First-principles data

Within DFT-r2SCAN, Cu5Sc5O13 (P1) is found to have an average Bader charge of Cu of 1.11 e, an average Bader charge of Sc of 2.11 e and an average Bader charge of O of -1.24 e. MnPd6Pt5 (Cmmm, #65) was studied in DFT-r2SCAN, where its average Bader charge of Mn equals 1.04 e, its average Bader charge of Pd equals 0.02 e and its average Bader charge of Pt equals -0.24 e. CdHgSe2 (R3m, #160) was studied in r2SCAN+rVV10, where its average Bader charge of Hg equals 0.43 e, its average Bader charge of Cd equals 0.81 e and its average Bader charge of Se equals -0.62 e. PdPt9Cu2 (P4/mmm) was studied in DFT-r2SCAN, where its average Bader charge of Pd equals 0.18 e, its average Bader charge of Pt equals -0.13 e and its average Bader charge of Cu equals 0.50 e. Within DFT-r2SCAN, Ag5Ca2Zn4 (Fmmm, #69) is found to have an average Bader charge of Ca of 1.44 e, an average Bader charge of Ag of -0.52 e and an average Bader charge of Zn of -0.07 e. Within DFT-r2SCAN, Fe2CuGa (P4/mmm) is found to have an average Bader charge of Fe of 0.16 e, an average Bader charge of Cu of -0.33 e and an average Bader charge of Ga of 0.02 e. Within DFT-r2SCAN, AlMo2Sc (F-43m, #216) is found to have an average Bader charge of Sc of 1.41 e, an average Bader charge of Mo of -0.75 e and an average Bader charge of Al of 0.09 e. Within DFT-r2SCAN, AcO6RbSe2 (Cc, #9) is found to have an average Bader charge of Rb of 0.89 e, an average Bader charge of Ac of 2.40 e, an average Bader charge of Se of 2.00 e and an average Bader charge of O of -1.22 e.